Calculated properties

Crystal & Space group & Method & Result \\
\hline
TlCeIn$_2$Br$_6$ & R3, No. 146 & r²SCAN+U & unit cell volume (hexagonal axes) 1199 Å³; number of atoms in the cell 30 \\
TlBaBr$_3$ & Pnma, No. 62 & r²SCAN & unit cell volume 739.6 Å³; number of atoms in the cell 20; volume per atom 36.98 Å³ \\
Li3Au & Fm-3m & GGA-PBEsol & unit cell volume (16 atoms) 240.5 Å³ \\
ScGaN$_2$ & R-3m, No. 166 & HSE & unit cell volume (hexagonal axes, 12 atoms) 124.3 Å³ \\
rock-salt SnSb & Fm-3m & PET-MAD-S 1.6 (machine-learned potential) & unit cell volume (8 atoms) 229.6 Å³; volume per atom 28.70 Å³ \\
Bi$_2$TeO$_6$ & Cmce, No. 64 & MACE-MPA-0 (machine-learned potential) & unit cell volume 509.7 Å³; number of atoms in the cell 36 \\
SnIn$_2$ & Fm-3m, No. 225 & DFT-LDA & unit cell volume 350.8 Å³; number of atoms in the cell 12 \\
Ba$_2$BiInSe$_5$ & Cmc2$_1$, No. 36 & r²SCAN & unit cell volume 1119 Å³; number of atoms in the cell 36; volume per atom 31.08 Å³ \\